Task: estimate the HSE06 result for Ag₃In(PO₄)₂ (110) (No. 12) (terminated by AgO (out of AgPO), with P (out of AgPO) and 2 O beneath, from the bulk band edges).
Answer: VBM depth below vacuum 7.43 eV

Task: estimate the r2SCAN result for K₄RaH₆ (No. 63).
Answer: E above hull 36 meV per atom, crystal binding energy relative to isolated atoms 2.04 eV atom⁻¹, D_calc 2.57 g/cc and energy of formation including the spin-orbit interaction -0.323 eV atom⁻¹

Task: estimate the r2SCAN result for ZnTaNbO₆ (No. 18).
Answer: bulk modulus B 163 GPa

Q: What does PBEsol give for Mg₄Bi₂AsPO₁₂ (No. 38) (at 3 GPa)?
A: The lowest optical phonon frequency at Γ (imaginary shown as negative) is -64.46 cm⁻¹, the relative permittivity εr (electronic contribution, averaged over directions) is 3.694 and the n_avg (long-wavelength limit, mean over directions) is 1.922.